DFT results

According to r²SCAN, Al8CaCu4 (space group I4/mmm, No. 139) has a superconducting critical temperature T_c at μ* = 0.10 of 0.00 K and a superconducting critical temperature T_c at μ* = 0.16 of 0.00 K.